DFT results

Na$_{2}$SnZrS$_{4}$ in P2/m, monoclinic
functional: r2SCAN meta-GGA
unit cell volume: 175.8 Å³
number of formula units Z: 1

In$_{2}$CS in R3m, rhombohedral
functional: GGA-PBE
unit cell volume (hexagonal axes, Z = 3): 257.4 Å³

NaCuO2 in C2/m
functional: PET-OMAD-S (machine-learned potential)
unit cell volume: 92.97 Å³
number of formula units Z: 2
volume per atom: 11.62 Å³

InAg$_{4}$Cd$_{2}$Sn in R-3m, rhombohedral
functional: DFT-LDA
unit cell volume (hexagonal axes, Z = 3): 448.1 Å³